Calculated properties

## Ta$_{2}$FeCoSnSb (space group R3m, No. 160)
HSE06 results
theoretical smallest direct gap: 1.66 eV